Calculated properties

Rb2ZrF6 (P-3m1), temperature: 300
functional: self-consistent phonons (a learned potential corrected by r2SCAN, on DFT's structure as the potential relaxed it when warm)
lowest static frequency in the superlattice at 300 K by SCPH in a potential corrected to r2SCAN: 30 cm⁻¹
static frequency of the softest mode that doubles the cell at 300 K by SCPH in a potential corrected to r2SCAN: 42 cm⁻¹
static frequency of the lowest optical mode at Γ at 300 K by SCPH in a potential corrected to r2SCAN: 49 cm⁻¹
anharmonicity σ at 300 K by SCPH in a potential corrected to r2SCAN: 0.30
vibrational free energy at 300 K by SCPH in a potential corrected to r2SCAN: -16.7 meV per atom
vibrational entropy at 300 K by SCPH in a potential corrected to r2SCAN: 297.9 J/(mol K)